Calculated properties

compound, space group, system, functional, remark, surface energy [J/m2]
VW4, R-3m, (12-35) surface, r2SCAN, -, 3.76
Y7ZrW4N16, R-3m, (11-20) surface, r2SCAN, -, 1.31
InCu4Gd(111) slab, F-43m, -, r2SCAN, -, 1.53
BaCuO4(011) slab, P-1, -, r2SCAN+U, -, 0.35
BaMoP2O8(110) slab, P-1, O termination above O, r2SCAN+U, -, 0.73
PtPdGe(100) slab, I-4m2, 4.0 Å thick film, r2SCAN, -, 1.31
La4BBrCl4, C2/m, "(100) surface, 8.6 Å film", r2SCAN+SOC, doubtful: it includes the strain energy of another functional's geometry, 0.13
HgCdTe2, Pbam, (100) surface, r2SCAN+rVV10, -, 0.20
hexagonal TiB2(10-11) slab, -, -, r2SCAN, -, 3.24
Al2CoMn2B2(111) slab, Cmmm, -, r2SCAN, -, 2.12
AgH3NBr(010) slab, P2_1/m, 8.9 Å thick film, vdW-DF2, doubtful: it includes the strain energy of another functional's geometry, 0.16
IrO2, Pa-3, "(111) surface, ending in 3 O over O", r2SCAN, -, 1.83